DFT results

We ran DFT-r2SCAN on Sc4SiS2 (space group Cmcm) and found that its formation energy is -1.49 eV atom⁻¹.
When RbNpCl5 (space group C2/c) is calculated with r²SCAN+rVV10, the n-type DOS effective mass is 15 m_0, the effective conduction band density of states (300 K) is 1.5e+21 cm^-3, the ΔE to next CB (same spin) is 0.04 eV, the m_h* is 8.4 m_0, the hole DOS effective mass is 9.5 m_0 and the hole effective density of states (Nv) at room temperature is 7.4e+20 cm^-3.
When monoclinic Al4BaSe7 (space group Pc) is calculated with r²SCAN0, the unit-cell parameter a is 7.667 angstrom, the b is 6.552 angstrom, the cell parameter along the c axis is 14.800 angstrom and the β angle is 120.99 deg.
When cubic TlCs2F6 (space group Fm-3m) is calculated with DFT-r2SCAN, the average atomic basin volume of cesium from Bader analysis is 35.3 Å^3, the average atomic basin volume of thallium from Bader analysis is 13.7 Å^3 and the average atomic basin volume of fluorine from Bader analysis is 17.4 Å^3.
We ran DFT-HSE06 on triclinic C4H9NOS2 (space group P-1) and found that its calculated energy band gap is 5.67 eV.
When orthorhombic InCuNi2 (space group Pmmn) is calculated with DFT-r2SCAN, the Ni–Cu nearest-neighbor distance is 2.50 angstrom and the Ni–In nearest-neighbor distance is 2.60 angstrom.
We ran GFN1-xTB (tight binding) on rhombohedral Bi2SnSe2Te2 (space group R3m) (-1.6% (0001) biaxial strain) and found that its strain energy per atom is 2.715 meV per atom and its mean in-plane stress σ_∥ (positive = tensile) is -1.025 GPa.
When tetragonal AgNiZr (space group P4/nmm) is calculated with DFT-r2SCAN, the calculated energy band gap is 0.00 eV.